Task: estimate the DFT-r2SCAN result for Ag2F3 (R-3c).
Answer: saturation magnetisation μ_0M_s 0.15 T and spin polarisation at the Fermi level -100 %

Q: What does DFT-HSE06 give for O9Si2Sr3Zr (P2_1/c)?
A: The calculated lowest direct bandgap is 6.29 eV and the calculated band gap including spin-orbit coupling is 6.22 eV.

Q: What does DFT-r2SCAN give for Co4Ge12InYb7 (P4/m)?
A: The unscreened Drude plasma energy is 2.23 eV, the lowest bare plasma energy over all polarisations is 1.47 eV, the first (lowest) plasmon energy is 15.95 eV, the α_s (opaque sample) is 48 %, the daylight transmittance of a 10 nm film is 27 % and the width of the hyperbolic frequency range is 0.00 eV.

Q: What does r2SCAN+U shifted to the HSE06 gap give for CeAgP4O12 (P21/c)?
A: The photon energy at which the direct absorption coefficient reaches 1 μm⁻¹ is 6.33 eV, the calculated absorption onset energy minus bandgap is 2.02 eV, the photon energy at which the direct absorption coefficient reaches 10 μm⁻¹ is 8.73 eV, the α at 589 nm (direct transitions only) is 0.00 per μm and the ideal PCE at 0.5 μm absorber thickness (direct transitions only) is 0.0 %.

Task: estimate the DFT-r2SCAN result for PtAg4Zn5 (P4/mmm).
Answer: average atomic basin volume of platinum from Bader analysis 18.7 Å³, average atomic basin volume of silver from Bader analysis 17.6 Å³ and average atomic basin volume of zinc from Bader analysis 12.7 Å³

Q: What does Boltzmann equation in r2SCAN give for SrPa2O6 (P-3m1)?
A: The off-diagonal fraction κ_OD/κ_L at 300 K (BTE, r2SCAN) is 6.45 %, the κ_ph anisotropy ratio (max/min, 300 K, r2SCAN-BTE) is 1.56, the κ_lat along the lowest-conductivity axis (T = 300 K, BTE, r²SCAN) is 5.28 W/mK, the ⟨Γ/ω⟩ (phonon BTE, r2SCAN, 300 K) is 2.25 % and the average lattice thermal conductivity at 300 K (r2SCAN) is 7.2 W/mK.

Task: estimate the DFT-r2SCAN result for FeNi2 (C2/m).
Answer: free-carrier plasma frequency 6.22 eV, root mean square (RMS) electron velocity on the Fermi surface 5.16 ×10⁵ m/s, resistivity–mean free path product (ρλ) 9.69 ×10⁻¹⁶ Ω m², lowest Drude plasma frequency 6.16 eV, maximum plasma energy ħω_p 6.30 eV and resistivity scaling figure of merit ρλ for the best axis 8.80 ×10⁻¹⁶ Ω m²

Q: What does r2SCAN+rVV10 with HSE06 band edges give for the Se vacancy in Ag2CdSe2SiTe2 (C2)?
A: The (0/1−) thermodynamic transition level above the valence band edge is 1.09 eV and the (0/1−) thermodynamic transition level below the conduction band edge is 0.24 eV.

Q: What does PET-OMat-S (machine-learned potential) give for AgSr2Tl (P2_1/m) (remark: doubtful: it relaxed to a cell whose proportions differ from the given one's by over 8%)?
A: The arithmetic mean of the Voigt and Reuss shear moduli is 10.43 GPa, the E_Hill is 27.51 GPa, the Poisson's ratio (Voigt–Reuss–Hill average) is 0.319, the speed of sound (longitudinal, polycrystalline) is 2.602 km/s, the shear sound speed (polycrystalline) is 1.340 km/s and the elastic-constant Debye temperature T_D is 136.8 K.

Q: What does vdW-DF3-opt2 give for CrNb2S6Ta9 (Pma2)?
A: The calculated electronic band gap is 0.00 eV.

Q: What does DFT-r2SCAN give for Li8Na4PSn3 (Pm-3m)?
A: The total magnetic moment per atom is 0.00 μ_B/atom.

Q: What does r2SCAN+rVV10 give for HgNa2Se4Si (I-4)?
A: The V/N is 27.3 Å³ per atom.

Task: estimate the DFT-HSE06 result for CrNdOSe2 (C2/m) (remark: 4f levels left out).
Answer: calculated lowest direct bandgap 1.07 eV

Task: estimate the DFT-r2SCAN result for RhRu4Sc5 (P4/mmm).
Answer: average atomic basin volume of scandium from Bader analysis 10.0 Å³, average atomic basin volume of ruthenium from Bader analysis 22.6 Å³ and average atomic basin volume of rhodium from Bader analysis 22.7 Å³

Q: What does HSE06 with spin–orbit coupling give for AlAs1−xSbx (x = 0.5625)/GaAs1−xSbx (x = 0.8125), (110) orientation, at the in-plane lattice constant of AlP0.3125Sb0.6875?
A: The electron barrier from AlAs0.4375Sb0.5625 into GaAs0.1875Sb0.8125 is -0.202 eV, the hole barrier from AlAs0.4375Sb0.5625 into GaAs0.1875Sb0.8125 is -0.704 eV, the calculated band gap of AlAs0.4375Sb0.5625 is 1.522 eV and the calculated band gap of GaAs0.1875Sb0.8125 is 0.617 eV.

Task: estimate the DFT-r2SCAN result for LiNb4O6 (Pmmm).
Answer: shear modulus μ 95.0 GPa, Young's modulus (Y) 245 GPa, Poisson ratio (ν) 0.29, ρ_calc 5.59 g/cm3, modulus of hydrostatic compression 193 GPa and universal anisotropy factor A_U 2.0

Q: What does DFT-r2SCAN give for O8RaRh4 (R-3m)?
A: The unscreened Drude plasma energy is 1.49 eV, the lowest bare plasma energy over all polarisations is 0.14 eV, the first (lowest) plasmon energy is 6.76 eV, the α_s (opaque sample) is 81 %, the daylight transmittance of a 10 nm film is 87 % and the width of the hyperbolic frequency range is 0.32 eV.

Task: estimate the PET-OMat-S (machine-learned potential) result for anti-ThCr2Si2-type BiGd2O2 (+3% shear strain between [100] and [001]).
Answer: energy difference ΔE with respect to the unstrained lattice 1.450 meV per atom and σ_shear 0.726 GPa

Task: estimate the DFT-r2SCAN result for melilite-type Be2GeO7Sm2 (at 300 K).
Answer: lattice thermal conductivity along the a axis 6.5 W/mK, b-axis lattice thermal conductivity 6.5 W/mK and κ_L along c 8.0 W/mK

Q: What does DFT-r2SCAN give for amorphous Al51B32Zr17 oxide (remark: a learned potential made the glass)?
A: The static k value is 8.730.

Q: What does DFT-r2SCAN give for HgSb2 (P-3m1)?
A: The TCR at 300 K is 0.34 % per K, the specific electrical resistance at 77 K is 8.0 uOhm cm, the ρ_wire (8 nm, 300 K, best of three axes) is 49 uOhm cm, the current-weighted carrier mean free path ℓ (300 K) is 5.9 nm, the τ_Drude (300 K) is 5.4 fs and the κ_el at 300 K from the Wiedemann–Franz relation is 21 W/mK.

Q: What does r2SCAN+rVV10 and r2SCAN give for Al5CuTe8 (C2)?
A: The position of the strongest Raman peak is 105 cm-1, the area fraction of the most intense Raman line in per cent is 35, the scattering efficiency of the strongest Raman line is 3500 ×10⁻⁹ per cm per sr, the total Raman efficiency S_tot is 9900 ×10⁻⁹ per cm per sr and the orientationally averaged clamped-ion permittivity is 7.73.

Task: estimate the DFT-r2SCAN result for Co2Lu3Zn (P4/mmm) (on the lattice of Y3Co2Zn).
Answer: density of electronic states g(E) within roughly 0.2 eV on either side of the Fermi level 0.621 states/eV per atom, spin polarization ratio near the Fermi energy 15.20 %, arithmetic mean of the Voigt and Reuss shear moduli 40.26 GPa, E_Hill 96.35 GPa, C11 117.5 GPa and C12 18.26 GPa

Task: estimate the r2SCAN+rVV10 result for C6H12N2O5S (P-1).
Answer: effective hole mass 5° away from the [110] direction 18 m₀